Calculated properties

[PET-OMat-S (machine-learned potential)] orthorhombic intermetallic Mn3Co4Al (space group Fmmm, #69): unit cell volume = 368.7 Å³, number of formula units Z = 4
[DFT (r2SCAN)] MgCd2PuO6 (space group R3): unit cell volume (hexagonal axes, Z = 3) = 379.5 Å³
[hybrid DFT (HSE06)] orthorhombic Sc4CSe2S (space group Cmmm, #65): unit cell volume = 285.3 Å³, number of atoms in the cell = 16
[DFT-PBEsol] trigonal Hf2N2Se (space group P-3m1, #164): unit cell volume = 73.73 Å³, number of atoms in the cell = 5